DFT results

| Formula | Symmetry | Theory | Result |
|---|---|---|---|
| orthorhombic S5Ti | #63 | r2SCAN+D4 | width of the photon-energy range with indefinite permittivity 0.00 eV; CIE 1976 a,b chroma 5; lightness in CIE L*a*b* colour space 69; CIELAB a* -5; yellowness (b*) 1; α_sol (flat surface) 61 % |
| FePd8 | I4/mmm | DFT (r2SCAN) | width of the photon-energy range with indefinite permittivity 0.00 eV; CIE 1976 a,b chroma 3; lightness in CIE L*a*b* colour space 87; CIELAB a* 0.00; yellowness (b*) 3; lowest plasma energy ħω_p over all polarisations 5.86 eV |
| rhombohedral Ca3Se2Te3Y2 | #160 | r2SCAN+rVV10 | width of the photon-energy range with indefinite permittivity 0.48 eV; CIE 1976 a,b chroma 12; lightness in CIE L*a*b* colour space 46; CIELAB a* 11; yellowness (b*) -5; α_sol (flat surface) 67 % |
| Pd2MnIn | Fm-3m | DFT (r2SCAN) | width of the photon-energy range with indefinite permittivity 0.00 eV; CIE 1976 a,b chroma 9; lightness in CIE L*a*b* colour space 73; CIELAB a* 6; yellowness (b*) 6; lowest plasma energy ħω_p over all polarisations 7.33 eV |
| tetragonal MgSnTm | #139 | DFT (r2SCAN) | width of the photon-energy range with indefinite permittivity 0.00 eV; CIE 1976 a,b chroma 4; lightness in CIE L*a*b* colour space 74; CIELAB a* -4; yellowness (b*) 2; lowest plasma energy ħω_p over all polarisations 2.25 eV |
| hexagonal Nb3S8Ta | #187 | DFT (r2SCAN) | width of the photon-energy range with indefinite permittivity 0.43 eV; CIE 1976 a,b chroma 11; lightness in CIE L*a*b* colour space 57; CIELAB a* 1; yellowness (b*) -11; lowest plasma energy ħω_p over all polarisations 1.05 eV |
| ZrTiTe4 | P2/m | r2SCAN+rVV10 | width of the photon-energy range with indefinite permittivity 0.00 eV; CIE 1976 a,b chroma 8; lightness in CIE L*a*b* colour space 63; CIELAB a* 8; yellowness (b*) -3; lowest plasma energy ħω_p over all polarisations 1.61 eV |
| rhombohedral CdCu20Mg4Zn15 | #166 | DFT (r2SCAN) | width of the photon-energy range with indefinite permittivity 0.00 eV; CIE 1976 a,b chroma 33; lightness in CIE L*a*b* colour space 81; CIELAB a* 30; yellowness (b*) 11; lowest plasma energy ħω_p over all polarisations 7.96 eV |
| tetragonal Al5Mn3 | #139 | DFT (r2SCAN) | width of the photon-energy range with indefinite permittivity 0.00 eV; CIE 1976 a,b chroma 3; lightness in CIE L*a*b* colour space 80; CIELAB a* -1; yellowness (b*) 3; lowest plasma energy ħω_p over all polarisations 3.47 eV |
| orthorhombic AlCr5V6 | #71 | DFT (r2SCAN) | width of the photon-energy range with indefinite permittivity 0.00 eV; CIE 1976 a,b chroma 3; lightness in CIE L*a*b* colour space 79; CIELAB a* 0.00; yellowness (b*) -3; lowest plasma energy ħω_p over all polarisations 3.24 eV |
| cubic InTh3 | #221 | DFT (r2SCAN) | width of the photon-energy range with indefinite permittivity 0.00 eV; CIE 1976 a,b chroma 0.0; lightness in CIE L*a*b* colour space 88; CIELAB a* 0.00; yellowness (b*) 0.0; lowest plasma energy ħω_p over all polarisations 4.31 eV |
| 1T-TiTe2 | P-3m1 | r2SCAN+D4 | width of the photon-energy range with indefinite permittivity 0.00 eV; CIE 1976 a,b chroma 4; lightness in CIE L*a*b* colour space 65; CIELAB a* -1; yellowness (b*) -4; lowest plasma energy ħω_p over all polarisations 1.68 eV |